First-principles data

Calculations on EuIBr (Pnma) with HSE06 hybrid DFT yield a theoretical Eg (direct) of 3.10 eV and a theoretical Eg (with SOC) of 2.83 eV.
With HSE06 hybrid DFT, we obtain for La₂NiGaO₆ (C2/m) a theoretical Eg (direct) of 2.11 eV.
Calculations on KYGeSe₄ (P2₁) with HSE06 hybrid DFT yield a theoretical Eg (direct) of 2.59 eV and a theoretical Eg (with SOC) of 2.51 eV.
Calculations on YMo₂N₅ (C2/c) with r2SCAN meta-GGA yield a theoretical Eg (direct) of 1.37 eV.
With GW (G₀W₀@r2SCAN), we obtain for ilmenite-type manganese metagermanate a theoretical Eg (direct) of 3.74 eV, a theoretical Eg (with SOC) of 3.62 eV, a quasiparticle weight at the valence band maximum of 0.75 and a QP weight at the CBM of 0.83.
Calculations on Na₂NpHfN₄ (P2/m) with HSE06 hybrid DFT yield a theoretical Eg (direct) of 2.34 eV.
With HSE06 hybrid DFT, we obtain for La₃AgIn₂Se₈ (Pmc2₁) a theoretical Eg (direct) of 1.47 eV.
Calculations on microcline (KAlSi₃O₈) with HSE06 hybrid DFT yield a theoretical Eg (direct) of 6.91 eV.
Calculations on C₁₆H₂₂La₂O₁₄P₄ (P-1) with HSE06 hybrid DFT yield a theoretical Eg (direct) of 4.92 eV and a theoretical Eg (with SOC) of 4.92 eV.
Calculations on Ag₂TaSbO₆ (C2/m) with HSE06 hybrid DFT yield a theoretical Eg (direct) of 3.09 eV.
As measured, BiOI (P4/nmm) has a smallest direct gap of 1.94 eV (298 K, optical absorption). With LC-ωPBE, we obtain for tetragonal BiOI (P4/nmm) (on the r2SCAN+rVV10 structure) a theoretical Eg (direct) of 7.09 eV.
With r2SCANh, we obtain for Cu₂ZnPtO₄ (Cmmm) a theoretical Eg (direct) of 2.26 eV, a density ρ of 8.18 g cm⁻³ and an E_hull (compound itself excluded from the hull) of 37 meV atom⁻¹.